When LaGd<sub>3</sub>S<sub>6</sub> [P2<sub>1</sub>/m] is calculated with r2SCAN, the electron mass (along b) is 0.48 m_e, the electron mass (at 11° from the normal to the ab plane) is 0.95 m_e and the electron mass (at 11° from a) is 1.5 m_e. We ran r²SCAN+rVV10 on RhSeBr [P2<sub>1</sub>/m] and found that its electron mass (at 9° from the normal to the ab plane) is 0.26 m_e, its electron mass (at 9° from a) is 0.72 m_e and its electron mass (along b) is 0.87 m_e.